Calculated properties

Compound; Symmetry; Theory; Result
NaTa2O5; Cmmm, orthorhombic; MACE-MPA-0 (machine-learned potential); unit cell volume (Z = 2) 201.2 Å³
Sr2BiSbO6; R-3, rhombohedral; HISS; "unit cell volume (hexagonal axes) 435.4 Å³; number of atoms in the cell 30"
NaBiSe2; P4/mmm; DFT (PBE); "cell volume (4 atoms) 105.7 Å³; volume per atom 26.43 Å³"
cubic BaSnO3; Pm-3m; HSEsol; "volume of the unit cell 68.30 Å³; number of atoms in the cell 5"